DFT results

When ScCuLa2O6 (P21/c, no. 14) is calculated with r2SCAN meta-GGA, the magnetic moment is 0.00 μB per formula unit.